{"formula": "Ca-Pt-Al compound Ca₂Pt₂Al", "sg": "C2/c, No. 15", "xc": "PBEsol", "magnetization M [μ_B/atom]": 0.00}
{"formula": "hexagonal CW", "case": "+2.25% biaxial strain in the (10-10) plane, other dimensions held", "xc": "CHGNet 0.3.0 (machine-learned potential)", "lowest ω_opt(Γ) (< 0 if imaginary) [1/cm]": 299.8}
{"formula": "orthorhombic SnTi₃(001) surface", "case": "7.1 Å film", "xc": "PBE", "average DOS within approximately ±0.2 eV of the Fermi level [states/eV per atom]": 1.871}
{"formula": "Tl₂BaBr₄ (thallium barium bromide)", "sg": "Pmmn, No. 59", "xc": "r2SCAN+rVV10", "formation energy [eV per atom]": -1.59}
{"formula": "NaSrP (sodium strontium phosphide)", "sg": "P6̄2m, No. 189", "xc": "rev-vdW-DF2", "calculated band gap Eg [eV]": 1.21}
{"formula": "Ti₃TlN (titanium thallium nitride)", "sg": "Pm3̄m, No. 221", "xc": "r2SCAN", "maximum magnetic moment on an individual atom [μ_B]": 0.48, "μ_0M_s [T]": 0.00, "magnitude of the spin polarisation of the Fermi-level density of states [%]": 0.0, "energy gain of the FM state over the most stable alternative spin configuration [meV per magnetic atom]": -14}
{"formula": "B₄O₇Sr", "sg": "C2, No. 5", "xc": "r2SCAN", "calculated Eg^dir [eV]": 8.25}
{"formula": "KGaSi (potassium gallium silicide)", "sg": "P6₃/mmc, No. 194", "xc": "r2SCAN", "formation energy [eV per atom]": -0.20}